We ran r²SCAN on La$_{2}$MgSnC in P4/mmm and found that its EFG tensor eigenvalue V$_{zz}$ for La is -28.9 ×10²¹ V/m², its (V$_{xx}$ − V$_{yy}$)/V$_{zz}$ at the La site is 0.05, its unsigned quadrupole coupling constant (QCC) of La is 144 MHz, its highest La NQR frequency is 30.8 MHz, its EFG tensor eigenvalue V$_{zz}$ for Mg is -4.54 ×10²¹ V/m² and its (V$_{xx}$ − V$_{yy}$)/V$_{zz}$ at the Mg site is 0.00.